DFT results

Formula	Symmetry	Functional	Remark	Total spin moment [μB/formula unit]
Mn3PbO7	#11	r2SCAN meta-GGA	another spin order may be lower	9.00
Y5Fe2O12	C2/m	r2SCAN+U	-	7.00
Mn3SiB	#221	r2SCAN meta-GGA	-	9.65
sodium orthotantalate (Na3TaO4)	#217	r2SCAN meta-GGA	-	0.00
V2FeS4	#12	r2SCAN meta-GGA	-	0.00
CdCsP	#63	r2SCAN+rVV10	-	0.00
Tb4Na5Si4O16F	#82	r2SCAN meta-GGA	4f moments left out	0.00
Pt3Ni2	#2	r2SCAN meta-GGA	-	2.88